{"formula": "Sn5S2SeTe2", "sg": "No. 12", "xc": "DFT (PBEsol)", "unit-cell volume [Å³]": 539.4, "number of formula units Z": 2, "volume per atom [Å³]": 26.97}
{"formula": "VPtSSe3", "sg": "Cm", "xc": "r2SCAN+D3(BJ)", "unit-cell volume [Å³]": 489.0, "number of formula units Z": 4, "volume per atom [Å³]": 20.37}
{"formula": "CaSc2ZrO6", "sg": "No. 14", "xc": "MACE-MPA-0 (machine-learned potential)", "unit-cell volume [Å³]": 262.7, "number of formula units Z": 2}
{"formula": "InGa4N2As3", "sg": "No. 160", "xc": "r2SCAN meta-GGA", "unit-cell volume (hexagonal axes) [Å³]": 569.1, "number of formula units Z": 3, "volume per atom [Å³]": 18.97}
{"formula": "NaInO2 (sodium indate)", "sg": "No. 166", "xc": "PET-OMAD-S (machine-learned potential)", "unit-cell volume (hexagonal axes, Z = 3) [Å³]": 149.7, "volume per atom [Å³]": 12.48}
{"formula": "Chevrel-phase ThMo6S8", "xc": "r2SCAN meta-GGA", "unit-cell volume (hexagonal axes, 45 atoms) [Å³]": 826.2, "volume per atom [Å³]": 18.36}
{"formula": "In2B4As3Bi3", "sg": "No. 156", "xc": "DFT (PBEsol)", "unit-cell volume (Z = 1) [Å³]": 259.7}
{"formula": "CsK2YF6", "sg": "No. 216", "xc": "r2SCAN meta-GGA", "unit-cell volume (40 atoms) [Å³]": 819.2}
{"formula": "SrSiF6 (strontium hexafluorosilicate)", "sg": "No. 148", "xc": "r2SCAN meta-GGA", "unit-cell volume (hexagonal axes, Z = 3) [Å³]": 413.2}
{"formula": "ZnIn2Se4 (zinc indium selenide)", "sg": "No. 160", "xc": "r2SCAN+D3(BJ)", "unit-cell volume (hexagonal axes) [Å³]": 547.9, "number of atoms in the cell": 21}
{"formula": "NbRh", "sg": "No. 123", "xc": "r2SCAN meta-GGA", "unit-cell volume (Z = 1) [Å³]": 31.26, "volume per atom [Å³]": 15.63}
{"formula": "In2Al2Ga2Te5Se", "sg": "No. 8", "xc": "MACE-MPA-0+D3(BJ) (machine-learned potential)", "unit-cell volume (24 atoms) [Å³]": 744.2, "volume per atom [Å³]": 31.01}
{"formula": "PbSnP2S6", "sg": "No. 4", "xc": "HSE06+D3", "unit-cell volume (20 atoms) [Å³]": 438.0}
{"formula": "BeS (beryllium sulfide)", "sg": "No. 136", "xc": "HSE06 hybrid DFT", "unit-cell volume (Z = 4) [Å³]": 119.6, "volume per atom [Å³]": 14.94}
{"formula": "Cu9Sn2Rh", "sg": "No. 71", "xc": "DFT (PBEsol)", "unit-cell volume [Å³]": 316.7, "number of formula units Z": 2}
{"formula": "GaN", "sg": "P63/mmc", "xc": "DFT (PBE)", "unit-cell volume (Z = 2) [Å³]": 39.87}
{"formula": "CuPt-ordered Ga2PAs", "xc": "DFT-LDA", "unit-cell volume (hexagonal axes, 12 atoms) [Å³]": 251.2, "volume per atom [Å³]": 20.93}
{"formula": "L12 PtAu3", "sg": "No. 221", "xc": "EAM (force field)", "unit-cell volume [Å³]": 68.99, "number of atoms in the cell": 4}
{"formula": "InGaSb2", "sg": "No. 156", "xc": "PET-OMAD-S (machine-learned potential)", "unit-cell volume [Å³]": 252.3, "number of formula units Z": 2}
{"formula": "CuSiAsS", "sg": "R3m", "xc": "DFT (PBEsol)", "unit-cell volume (hexagonal axes) [Å³]": 224.4, "number of atoms in the cell": 12}
{"formula": "K2CuVS4", "sg": "No. 70", "xc": "r2SCAN+rVV10", "unit-cell volume [Å³]": 1532, "number of atoms in the cell": 64}
{"formula": "Li2CuCl3", "sg": "I4/mmm", "xc": "SCAN", "unit-cell volume (12 atoms) [Å³]": 199.2}
{"formula": "Hf2SnSiO8", "sg": "No. 119", "xc": "DFT (PBEsol)", "unit-cell volume (24 atoms) [Å³]": 283.9}
{"formula": "BaAuNiGa", "sg": "No. 160", "xc": "HSE06 hybrid DFT", "unit-cell volume (hexagonal axes) [Å³]": 288.3, "number of formula units Z": 3}
{"formula": "NiGaF6", "sg": "No. 148", "xc": "r2SCAN+U", "unit-cell volume (hexagonal axes) [Å³]": 272.9, "number of formula units Z": 3, "volume per atom [Å³]": 11.37}
{"formula": "LiZnF3", "sg": "No. 8", "xc": "DFT (PBEsol)", "unit-cell volume (40 atoms) [Å³]": 433.2, "volume per atom [Å³]": 10.83}
{"formula": "Fe3Ga2", "sg": "No. 166", "xc": "r2SCAN meta-GGA", "unit-cell volume (hexagonal axes, 30 atoms) [Å³]": 411.0, "volume per atom [Å³]": 13.70}
{"formula": "cubic perovskite cesium calcium bromide", "xc": "CHGNet 0.3.0 (machine-learned potential)", "unit-cell volume [Å³]": 192.8, "number of formula units Z": 1}
{"formula": "LaRuAsO", "sg": "No. 129", "xc": "r2SCAN meta-GGA", "unit-cell volume [Å³]": 145.8, "number of formula units Z": 2, "volume per atom [Å³]": 18.22}
{"formula": "rock-salt GeS", "sg": "Fm-3m", "xc": "SevenNet-l3i5 (machine-learned potential)", "unit-cell volume (8 atoms) [Å³]": 162.0}
{"formula": "ZrNbMo", "sg": "No. 107", "xc": "r2SCAN meta-GGA", "unit-cell volume (6 atoms) [Å³]": 111.8, "volume per atom [Å³]": 18.63}
{"formula": "NbAuIn", "sg": "No. 194", "xc": "AM05", "unit-cell volume [Å³]": 110.0, "number of atoms in the cell": 6}